Simulation summary

Within hybrid DFT (HSE06), D022 NbAl3 (-2.4% (110) biaxial strain, out-of-plane dimension fixed) is found to have a frequency of the lowest Γ-point optical mode (negative values denote imaginary frequencies) of 191.8 1/cm. Ca13Sc6F43 in No. 146 was studied in hybrid DFT (HSE06), where its calculated smallest direct gap equals 0.46 eV. Hg3ZnS4 in Amm2 (Ima2 order) was studied in DFT-PBEsol, where its formation energy equals -0.32 eV atom⁻¹. Within DFT (r2SCAN), TaMoN in No. 129 (remark: Its bands change steeply within kT of the Fermi level, as in a semimetal, so the values depend strongly on where the functional puts the bands' edges) is found to have a plasma frequency ω_p of 5.5 eV, a root mean square electron velocity on the Fermi surface of 0.79 ×10⁶ m/s, a sum of the spin-up and spin-down DOS at the Fermi energy of 0.23 per eV per atom, a λ of 0.41, an electron-phonon coupling parameter for transport of 0.60 and a phonon energy at which the cumulative transport electron-phonon coupling reaches half its total of 18 meV.